Calculated properties

We ran Boltzmann equation in the hybrid HSE06 on RbInTe2 in I4/mcm, No. 140 (temperature: 300) and found that its mean lattice thermal conductivity in HSE06 at 300 K is 0.95 W/(m K), its lattice thermal conductivity in its worst direction at 300 K by the Boltzmann equation in HSE06 is 0.48 W/(m K), its ratio of the best direction's lattice thermal conductivity to the worst's at 300 K by the Boltzmann equation in HSE06 is 3.90, its mean width of the phonons, as a share of their frequency, at 300 K by the Boltzmann equation in HSE06 is 3.00 % and its share of the lattice thermal conductivity that is tunnelling between modes at 300 K by the Boltzmann equation in HSE06 is 7.74 %.
We ran Boltzmann equation in the hybrid HSE06 on MgHgTe2 in I-42d (temperature: 300) and found that its mean lattice thermal conductivity in HSE06 at 300 K is 1.17 W/(m K), its lattice thermal conductivity in its worst direction at 300 K by the Boltzmann equation in HSE06 is 1.15 W/(m K), its ratio of the best direction's lattice thermal conductivity to the worst's at 300 K by the Boltzmann equation in HSE06 is 1.04, its mean width of the phonons, as a share of their frequency, at 300 K by the Boltzmann equation in HSE06 is 3.11 % and its share of the lattice thermal conductivity that is tunnelling between modes at 300 K by the Boltzmann equation in HSE06 is 5.97 %.
We ran Boltzmann equation in the hybrid HSE06 on Ho2TeSe2 in Fddd, No. 70 (temperature: 300) and found that its mean lattice thermal conductivity in HSE06 at 300 K is 2.42 W/(m K), its lattice thermal conductivity in its worst direction at 300 K by the Boltzmann equation in HSE06 is 2.19 W/(m K), its ratio of the best direction's lattice thermal conductivity to the worst's at 300 K by the Boltzmann equation in HSE06 is 1.17, its mean width of the phonons, as a share of their frequency, at 300 K by the Boltzmann equation in HSE06 is 1.23 % and its share of the lattice thermal conductivity that is tunnelling between modes at 300 K by the Boltzmann equation in HSE06 is 6.30 %.